compound  space group  system  theory  remark  result
rock-salt scandium nitride  Fm-3m, No. 225  -  DFT-PBEsol  -  average DOS within approximately ±0.4 eV of the Fermi level 0.040 states/eV per atom; G_VRH 167.2 GPa; E_VRH 398.0 GPa; elastic stiffness coefficient c11 429.6 GPa; elastic stiffness coefficient c12 106.5 GPa; elastic stiffness coefficient c44 171.1 GPa
YAu4Ag intermetallic  F-43m, No. 216  -  DFT-PBE  -  average DOS within approximately ±0.4 eV of the Fermi level 0.472 states/eV per atom
Zr6NiTe2 (zirconium nickel telluride)  P-62m, No. 189  Hf_Zr center (14-fold site), 5.56% Hf substitution  AM05  -  average DOS within approximately ±0.4 eV of the Fermi level 0.690 states/eV per atom
Pd  Fm-3m  -  DFT-PBE  doubtful  average DOS within approximately ±0.4 eV of the Fermi level 1.615 states/eV per atom